Simulation summary

Q: What does r²SCAN with HSE06 band edges give for a F substitutional on O in β-VAgO3 (space group Cm) (Wyckoff position 2a (0.29, 0, 0.62)) (remark: further charges may be stable)?
A: The ZPL (h⁺ capture at q = 0) is 1.60 eV, the relaxation energy for hole capture in charge state 0 is 0.55 eV, the average vibrational quantum for hole capture by a center of charge 0 is 76 meV, the lower bound on the HR factor for hole capture at charge 0 is 7.3 and the Eem (radiative h⁺ capture, initial charge 0) is 1.05 eV.

Task: estimate the r²SCAN+rVV10 result for double-layer PbBi2S4 (remark: this method failed a lab check: work of separation).
Answer: separation energy per unit area 0.279 J/m2

Task: estimate the DFT (r2SCAN) result for Cs4Ga5Al (space group C2).
Answer: average electron effective mass 0.45 m₀

Task: estimate the r²SCAN + spin-orbit coupling result for hole transport in DySe2 (space group P4/nmm) (remark: The undoped crystal's own electrons and holes change the coefficient by 10 μV/K or more up to 10²⁰ per cm³ at 300 K, up to 10²¹ at 600 K and up to 10²¹ at 900 K, and the second set's often at heavier doping and lower temperature too. Those values hang on the overlap, and on giving electrons and holes the same relaxation time. r2SCAN can close a real gap).
Answer: absolute Seebeck coefficient S(T = 900 K) at doping level N = 1e+18 cm⁻³ 1 μV/K, absolute Seebeck coefficient S(T = 900 K) at doping level N = 1e+19 cm⁻³ 1 μV/K, absolute Seebeck coefficient S(T = 900 K) at doping level N = 1e+20 cm⁻³ 1 μV/K and absolute Seebeck coefficient S(T = 900 K) at doping level N = 1e+21 cm⁻³ 0 μV/K

Q: What does r²SCAN+rVV10 give for ZnMg2Te3 (space group Cc)?
A: The effective mass of electrons at an angle of 34° to the normal of the ab plane is 0.18 m₀, the electron effective mass along a direction 34° from [100] is 0.19 m₀ and the me* along b is 0.19 m₀.

Task: estimate the DFT (r2SCAN) result for Hf4AuSi4 (space group C2/m).
Answer: bulk modulus B0 163 GPa

Q: What does rVV10 give for Dy2Ba3P4S16 (space group Pbcn)?
A: The formation energy per atom is -1.24 eV per atom.

Q: What does r²SCAN+rVV10 give for Bi2Se2S (space group Pnma)?
A: The elastic stiffness C44 is 32.3 GPa, the elastic stiffness C55 is 25.2 GPa and the elastic stiffness C66 is 3.6 GPa.